Calculated properties

Compound	Space group	Case	Method	Remark	Result	measured
barium perrhenate	Fddd	-	DFT-r2SCAN	-	density ρ 5.89 g/cm^3; decomposition energy (negative if stable) -193 meV/atom; cohesion energy 5.83 eV per atom	BaRe2O8 (phase not stated): density 5.91 g/cm³
LiVHP2O7	P-1	-	r2SCAN+U	-	E_f -2.32 eV per atom	-
MoWAl	Fmm2	-	MACE-MPA-0 (machine-learned potential)	-	bulk elastic modulus 211 GPa	-
Hf(10-11) on PbSe(100)	-	-	r2SCAN+rVV10	-	d_min (film–substrate) 2.65 Å; interfacial dipole energy -0.47 eV	-
Sc2Pt2Sn	P4/mbm	-	DFT-r2SCAN	-	orbital-resolved DOS at EF for Sc 3d (eV⁻¹ per Sc atom) 0.64; orbital-resolved DOS at EF for Pt 5d (eV⁻¹ per Pt atom) 0.16; orbital-resolved DOS at EF for Sn 5s (eV⁻¹ per Sn atom) 0.036; orbital-resolved DOS at EF for Sn 5p (eV⁻¹ per Sn atom) 0.36	-
Ir2AuZn3 (131)	Cmmm	terminated by Ir2AuZn3 over Ir2AuZn3	DFT-r2SCAN	-	mean tensile surface stress (τ11 + τ22)/2 3.7 N/m	-
CaCu2Al2	I4/mmm	copper 2p core state, reference: copper, in space group 225	DFT-r2SCAN	-	binding energy EB (EF = 0) 933.36 eV; core-electron binding energy shift (ΔCEBE) 0.66 eV; core-level shift in the initial-state approximation 0.74 eV; final-state contribution to the CLS -0.08 eV	-
amorphous 62.8ZrO2·24.5HfO2·6.4La2O3·6.4TiO2	-	-	r2SCAN+rVV10	a learned potential made the glass	density ρ 6.564 g/cm^3; Young's modulus 136.421 GPa; mean coordination of the cations 6.734; average bond length 2.178 Å; formation energy per atom -3.687 eV per atom	-